C in Fd-3m by revPBE → electron band mass 0.40 m0 [lab value: electron mass = 0.386 m_e (diamond, single crystal, conductivity, time-resolved cyclotron resonance)]
Ga₇Ge₂Sb₉H₂ in Amm2, No. 38 by r²SCAN → ΔEf -0.11 eV atom⁻¹
Pb2Ta2O7 in Cmc21 by HSE → computed smallest direct band-gap energy Eg,dir 4.39 eV, computed band-gap energy (incl. SOC) 4.02 eV, calculated density 9.42 g/cm^3, signed distance to the hull of all other phases (positive above) 40 meV/atom
AlScN₂ in P3m1, No. 156, +2.4% equibiaxial strain in (0001) by AM05 → lowest optical phonon frequency at Γ (imaginary shown as negative) 232.9 1/cm